{"compound": "Na₂GeSiS₄", "space_group": "Pmn2₁, orthorhombic", "method": "r²SCAN shifted to the HSE06 gap", "lowest photon energy with direct absorption coefficient α_dir ≥ 1 μm⁻¹ [eV]": 3.17, "computed absorption edge offset above Eg [eV]": 0.16, "lowest photon energy with direct absorption coefficient α_dir ≥ 10 μm⁻¹ [eV]": 3.17, "absorption coefficient at 589 nm from direct transitions [per μm]": 0.00, "photovoltaic efficiency limit of a 0.5 μm film from direct optical transitions [%]": 2.8}
{"compound": "VInCdF₆", "space_group": "C2, monoclinic", "method": "r²SCAN+U shifted to the HSE06 gap", "lowest photon energy with direct absorption coefficient α_dir ≥ 1 μm⁻¹ [eV]": 3.35, "computed absorption edge offset above Eg [eV]": 0.12, "lowest photon energy with direct absorption coefficient α_dir ≥ 10 μm⁻¹ [eV]": 5.24, "absorption coefficient at 589 nm from direct transitions [per μm]": 0.00, "photovoltaic efficiency limit of a 0.5 μm film from direct optical transitions [%]": 1.4}
{"compound": "K3PaO4", "space_group": "P2/c", "method": "r²SCAN shifted to the HSE06 gap", "lowest photon energy with direct absorption coefficient α_dir ≥ 1 μm⁻¹ [eV]": 5.59, "computed absorption edge offset above Eg [eV]": 0.36, "lowest photon energy with direct absorption coefficient α_dir ≥ 10 μm⁻¹ [eV]": 5.88, "absorption coefficient at 589 nm from direct transitions [per μm]": 0.00, "photovoltaic efficiency limit of a 0.5 μm film from direct optical transitions [%]": 0.0}
{"compound": "Mg₃TeO₆ (magnesium orthotellurate)", "space_group": "R-3, rhombohedral", "method": "r²SCAN shifted to the HSE06 gap", "lowest photon energy with direct absorption coefficient α_dir ≥ 1 μm⁻¹ [eV]": 5.55, "computed absorption edge offset above Eg [eV]": 0.44, "lowest photon energy with direct absorption coefficient α_dir ≥ 10 μm⁻¹ [eV]": 6.08, "absorption coefficient at 589 nm from direct transitions [per μm]": 0.00, "photovoltaic efficiency limit of a 0.5 μm film from direct optical transitions [%]": 0.0}
{"compound": "NaCr₂CmO₈", "space_group": "I-4m2, tetragonal", "method": "r²SCAN shifted to the HSE06 gap", "lowest photon energy with direct absorption coefficient α_dir ≥ 1 μm⁻¹ [eV]": 3.66, "computed absorption edge offset above Eg [eV]": 0.22, "lowest photon energy with direct absorption coefficient α_dir ≥ 10 μm⁻¹ [eV]": 4.05, "absorption coefficient at 589 nm from direct transitions [per μm]": 0.00, "photovoltaic efficiency limit of a 0.5 μm film from direct optical transitions [%]": 0.9}
{"compound": "BaPuO₈Te₂", "space_group": "C2/m, monoclinic", "method": "r²SCAN+rVV10 shifted to the HSE06 gap", "lowest photon energy with direct absorption coefficient α_dir ≥ 1 μm⁻¹ [eV]": 2.92, "computed absorption edge offset above Eg [eV]": 0.09, "lowest photon energy with direct absorption coefficient α_dir ≥ 10 μm⁻¹ [eV]": 3.85, "absorption coefficient at 589 nm from direct transitions [per μm]": 0.00, "photovoltaic efficiency limit of a 0.5 μm film from direct optical transitions [%]": 4.5}
{"compound": "C5H18Cl3N5O3RuS", "space_group": "P21", "method": "r²SCAN+rVV10 shifted to the HSE06 gap", "lowest photon energy with direct absorption coefficient α_dir ≥ 1 μm⁻¹ [eV]": 4.11, "computed absorption edge offset above Eg [eV]": 0.70, "lowest photon energy with direct absorption coefficient α_dir ≥ 10 μm⁻¹ [eV]": 4.50, "absorption coefficient at 589 nm from direct transitions [per μm]": 0.00, "photovoltaic efficiency limit of a 0.5 μm film from direct optical transitions [%]": 0.2}
{"compound": "C7H5LaO7S", "space_group": "P-1", "method": "r²SCAN+rVV10 shifted to the HSE06 gap", "lowest photon energy with direct absorption coefficient α_dir ≥ 1 μm⁻¹ [eV]": 4.25, "computed absorption edge offset above Eg [eV]": 0.00, "lowest photon energy with direct absorption coefficient α_dir ≥ 10 μm⁻¹ [eV]": 4.31, "absorption coefficient at 589 nm from direct transitions [per μm]": 0.00, "photovoltaic efficiency limit of a 0.5 μm film from direct optical transitions [%]": 0.0}
{"compound": "V₄Nb₃TaO₂₀", "space_group": "Pm, monoclinic", "method": "r²SCAN shifted to the HSE06 gap", "lowest photon energy with direct absorption coefficient α_dir ≥ 1 μm⁻¹ [eV]": 3.72, "computed absorption edge offset above Eg [eV]": 0.39, "lowest photon energy with direct absorption coefficient α_dir ≥ 10 μm⁻¹ [eV]": 4.04, "absorption coefficient at 589 nm from direct transitions [per μm]": 0.00, "photovoltaic efficiency limit of a 0.5 μm film from direct optical transitions [%]": 0.8}
{"compound": "Li₂Ti₆O₁₃ (lithium hexatitanate)", "space_group": "C2/m, monoclinic", "method": "r²SCAN shifted to the HSE06 gap", "lowest photon energy with direct absorption coefficient α_dir ≥ 1 μm⁻¹ [eV]": 4.63, "computed absorption edge offset above Eg [eV]": 0.01, "lowest photon energy with direct absorption coefficient α_dir ≥ 10 μm⁻¹ [eV]": 4.76, "absorption coefficient at 589 nm from direct transitions [per μm]": 0.00, "photovoltaic efficiency limit of a 0.5 μm film from direct optical transitions [%]": 0.0}
{"compound": "Cs₅AsS₄Br₂", "space_group": "Amm2, orthorhombic", "method": "r²SCAN+rVV10 shifted to the HSE06 gap", "lowest photon energy with direct absorption coefficient α_dir ≥ 1 μm⁻¹ [eV]": 3.72, "computed absorption edge offset above Eg [eV]": 0.34, "lowest photon energy with direct absorption coefficient α_dir ≥ 10 μm⁻¹ [eV]": 4.23, "absorption coefficient at 589 nm from direct transitions [per μm]": 0.00, "photovoltaic efficiency limit of a 0.5 μm film from direct optical transitions [%]": 0.5}
{"compound": "CsBrF₆ (cesium hexafluorobromate)", "space_group": "R-3, rhombohedral", "method": "r²SCAN shifted to the HSE06 gap", "lowest photon energy with direct absorption coefficient α_dir ≥ 1 μm⁻¹ [eV]": 5.26, "computed absorption edge offset above Eg [eV]": 0.00, "lowest photon energy with direct absorption coefficient α_dir ≥ 10 μm⁻¹ [eV]": 5.28, "absorption coefficient at 589 nm from direct transitions [per μm]": 0.00, "photovoltaic efficiency limit of a 0.5 μm film from direct optical transitions [%]": 0.0}